First-principles data

[GGA-PBEsol] MgZn3W4N8 (magnesium zinc tungsten nitride) (C2/m): cell volume V = 312.0 Å³, number of atoms in the cell = 32
[GGA-PBEsol] Be2 S1 Se3 Sn2 (P3m1): cell volume V = 185.5 Å³, number of formula units Z = 1